Computed values

Within PET-MAD-S 1.6+D3(BJ) (machine-learned potential), LiTaRuSi (F-43m) is found to have a volume of the conventional unit cell (16 atoms) of 214.2 Å³.
Within optB88-vdW, chalcopyrite CuInSe2 (I-42d) is found to have a volume of the conventional unit cell of 405.8 Å³, a number of formula units Z of 4 and a volume per atom of 25.36 Å³.